First-principles data

ZnPd$_{6}$La$_{2}$ (P$\bar{3}$m1) | r²SCAN | unscreened free-carrier plasma energy ħω_p 3.77 eV | unscreened plasma energy (minimum over polarisation directions) 3.10 eV | lowest plasmon energy ħω_pl 9.42 eV | opaque-surface solar absorptance α$_{sol}$ 48 % | visible light transmittance of a 10 nm film 22 % | hyperbolic spectral bandwidth Δ(ħω) 0.00 eV
Ba4Ta2O9 (P63/m) | r²SCAN | mean Bader basin volume V$_{Bader}$ of Ba 25.4 Å^3 | mean Bader basin volume V$_{Bader}$ of Ta 9.4 Å^3 | mean Bader basin volume V$_{Bader}$ of O 16.2 Å^3
VMn$_{5}$O$_{8}$ (C2/m) | r2SCAN+U | density 4.65 g/cm^3
stannic selenide (R$\bar{3}$m) | r2SCAN+D3(BJ) | formation energy from the elements -0.4 eV per atom [experiment: SnSe2 (P-3m1): formation enthalpy -124.7 kJ/mol (298 K)]